Simulation summary

Q: What does hybrid DFT (HSE06) give for tetragonal As₂KPZn₄ (space group P4/mmm)?
A: The density of states effective mass of holes calculated with the HSE06 hybrid functional is 1.46 m₀, the electron density-of-states effective mass (HSE06) is 0.65 m₀, the hole Fermi surface complexity factor (HSE06) is 2.9, the smallest eigenvalue of the HSE06 hole effective mass tensor is 0.48 m₀, the HSE06 hole effective mass along the heaviest direction is 36.49 m₀ and the minimum same-k energy spacing between the topmost valence band and the next near the valence band maximum in HSE06 is 0.06 eV.

Task: estimate the HSE06 with spin-orbit coupling where it matters, at 300 K result for trigonal calcium tantalum gallium silicate (Ca₃Ga₃TaSi₂O₁₄) (space group P321) (carriers: holes).
Answer: density of states effective mass of holes calculated with the HSE06 hybrid functional 11.75 m₀

Q: What does HSE06 with spin-orbit coupling where it matters, at 300 K give for orthorhombic AgMgGaSe₃ (silver magnesium gallium selenide) (space group C222₁) (carriers: holes)?
A: The density of states effective mass of holes calculated with the HSE06 hybrid functional is 1.11 m₀.